We ran r²SCAN+rVV10 shifted to the HSE06 gap on RbBSe₃ in P2₁/c and found that its computed absorption onset energy minus bandgap is 0.27 eV, its optical absorption edge at 10 μm⁻¹ (direct transitions only) is 3.03 eV, its direct-transition absorption coefficient α(589 nm) is 0.00 per μm and its ideal solar cell efficiency for a 0.5 μm thick absorber with direct absorption only is 7.5 %. We ran r²SCAN+rVV10 shifted to the HSE06 gap on K₂PmBiSe₄ in P2/m (remark: 4f levels left out) and found that its computed absorption onset energy minus bandgap is 0.23 eV, its optical absorption edge at 10 μm⁻¹ (direct transitions only) is 3.18 eV, its direct-transition absorption coefficient α(589 nm) is 0.00 per μm and its ideal solar cell efficiency for a 0.5 μm thick absorber with direct absorption only is 8.5 %.